MnTaS₄ (space group C2/m, #12) by r2SCAN+rVV10 → calculated E_g 0.00 eV
TmAcWO6 (space group P312), Mg on Ac's site by DD-RSH-CAM (remark: 4f levels left out) → charge-state transition level (0/-) referenced to the VBM 2.23 eV, charge-state transition level (0/-) under the CBM 3.81 eV
Co2Sn3 (space group P63/mmc) by r2SCAN+SOC → m_orb(Co) for M ∥ c 0.037 Bohr magnetons, orbital moment μ_L of Co for spins parallel to the a axis 0.074 Bohr magnetons
BiAs₃ (space group Pmm2, #25) by r2SCAN+rVV10 → calculated energy gap including spin-orbit interaction 0.00 eV
CaAl₂B₂O₇ (space group R32, #155), at 4 gigapascals by HSEsol → calculated lowest direct bandgap 6.573 eV
Y3InAl (space group Cmcm) by DFT-r2SCAN → K_0 58 GPa
VF₂Cl₂ (space group P2/c, #13) by r2SCAN+D3(BJ) (remark: without LO-TO splitting) → maximum zone-center phonon frequency (no LO-TO splitting) 615 cm⁻¹
Y₂Ir₃Ge₅ (space group Ibam, #72) by DFT-r2SCAN → K_0 153 GPa
AuSn₄(010) [Ccce]/HfB₂(10-11) [P6/mmm] by r2SCAN+rVV10 → W_sep 1.89 J m⁻², shortest nearest-neighbor distance across the interface 2.33 angstrom, contact potential across the interface -0.06 eV
Ti₂MnPt₂CuAl₂ (space group P-4m2, #115) by DFT-r2SCAN → volume per atom 14.5 Å³ per atom
TaNbB₂ (space group Pmn2₁, #31) by DFT-r2SCAN → density 10.82 g/cm^3, signed distance to the hull of all other phases (positive above) 4 meV per atom, cohesion energy 7.56 eV per atom, DOS at the Fermi level 0.19 per eV per atom
Gd₄Al₄O₁₁ (space group Pm, #6) by r2SCAN and PBEsol → stiffness matrix element C46 0.2 GPa